First-principles data

crystal & space group & system & functional & remark & result \\
\hline
Ga$_2$InSb$_3$ & Cc & Mg incorporated on the Ga sublattice, under growth conditions most conducive to the defect, on the 4a site at (0.5, 0.25, 1.0) & r2SCAN+rVV10 with HSE06 band edges & - & defect formation energy ΔH$_D$,q (q = 0, E$_F$ = E$_V$) 0.65 eV; defect formation energy ΔH$_D$,q (q = -1, E$_F$ = E$_V$) 0.67 eV \\
ordered Mg$_{0.5}$Zn$_{0.5}$S & P$\bar{4}$m2 & Al incorporated on the Zn sublattice, in the growth limit that most favours this defect & r2SCAN with HSE06 band edges & - & defect formation energy ΔH$_D$,q (q = +1, E$_F$ = E$_V$) -2.42 eV; defect formation energy ΔH$_D$,q (q = 0, E$_F$ = E$_V$) 1.32 eV; defect formation energy ΔH$_D$,q (q = -1, E$_F$ = E$_V$) 5.44 eV \\
GaScMgO$_4$ & Imma & Pr incorporated on the Sc sublattice, in the growth limit that most favours this defect & r2SCAN with HSE06 band edges & - & defect formation energy ΔH$_D$,q (q = +1, E$_F$ = E$_V$) 1.99 eV; defect formation energy ΔH$_D$,q (q = 0, E$_F$ = E$_V$) 2.75 eV \\
delafossite copper gallium oxide & - & native Ga interstitial, in the growth limit that most favours this defect & r2SCAN with HSE06 band edges & further charges may be stable & defect formation energy ΔH$_D$,q (q = +3, E$_F$ = E$_V$) 2.99 eV; defect formation energy ΔH$_D$,q (q = +2, E$_F$ = E$_V$) 3.11 eV; defect formation energy ΔH$_D$,q (q = +1, E$_F$ = E$_V$) 3.91 eV \\
GeSe$_2$O$_6$ & Pa$\bar{3}$ & vacant O site, in the growth limit that most favours this defect & r2SCAN with HSE06 band edges & - & defect formation energy ΔH$_D$,q (q = +2, E$_F$ = E$_V$) -2.24 eV; defect formation energy ΔH$_D$,q (q = +1, E$_F$ = E$_V$) -0.82 eV; defect formation energy ΔH$_D$,q (q = 0, E$_F$ = E$_V$) 1.68 eV; defect formation energy ΔH$_D$,q (q = -1, E$_F$ = E$_V$) 6.34 eV; defect formation energy ΔH$_D$,q (q = -2, E$_F$ = E$_V$) 11.10 eV \\
MgAg$_2$SiSe$_3$S & Cm & Er incorporated on the Ag sublattice, in the growth limit that most favours this defect & r2SCAN with HSE06 band edges & further charges may be stable & defect formation energy ΔH$_D$,q (q = +2, E$_F$ = E$_V$) 0.54 eV; defect formation energy ΔH$_D$,q (q = +1, E$_F$ = E$_V$) 2.00 eV; defect formation energy ΔH$_D$,q (q = 0, E$_F$ = E$_V$) 2.99 eV \\
Ta$_2$Cu$_3$Tl$_3$S$_8$ & C2 & Ti incorporated on the Ta sublattice, in the growth limit that most favours this defect & r2SCAN+rVV10 with HSE06 band edges & further charges may be stable & defect formation energy ΔH$_D$,q (q = +1, E$_F$ = E$_V$) 1.56 eV; defect formation energy ΔH$_D$,q (q = 0, E$_F$ = E$_V$) 1.06 eV; defect formation energy ΔH$_D$,q (q = -1, E$_F$ = E$_V$) 1.29 eV \\
VZnAgO$_4$ & I$\bar{4}$ & vacant Ag site, Δμ from equilibrium with the host's decomposition products & r2SCAN with HSE06 band edges & further charges may be stable & defect formation energy ΔH$_D$,q (q = 0, E$_F$ = E$_V$) 1.14 eV; defect formation energy ΔH$_D$,q (q = -1, E$_F$ = E$_V$) 2.38 eV \\